When Mn<sub>3</sub>Co<sub>4</sub>Si [No. 166] is calculated with DFT-r2SCAN, the unit cell volume (hexagonal axes, 24 atoms) is 267.8 Å³.
We ran DFT-r2SCAN on Sc<sub>2</sub>Mg<sub>3</sub>Ga<sub>2</sub>B<sub>8</sub> [No. 164] and found that its unit cell volume (15 atoms) is 173.6 Å³.
When ZrFe<sub>3</sub>Ge<sub>2</sub> [No. 11] is calculated with DFT-r2SCAN, the unit cell volume is 177.0 Å³ and the number of atoms in the cell is 12.
We ran MACE-MPA-0 (machine-learned potential) on ScAlWO<sub>6</sub> [No. 163] and found that its unit cell volume (Z = 2) is 201.7 Å³.
When Gd2Fe15Al2 [R-3m] is calculated with PBE+U, the unit cell volume (hexagonal axes) is 767.8 Å³ and the number of atoms in the cell is 57.
We ran DFT-r2SCAN on AgCu [No. 123] and found that its unit cell volume (Z = 1) is 29.02 Å³ and its volume per atom is 14.51 Å³.
When MgCd<sub>2</sub>HgS<sub>4</sub> [No. 6] is calculated with SevenNet-0 (machine-learned potential), the unit cell volume is 205.4 Å³ and the number of formula units Z is 1.
We ran DFT-PBE on InSn [No. 12] and found that its unit cell volume is 223.3 Å³ and its number of atoms in the cell is 8.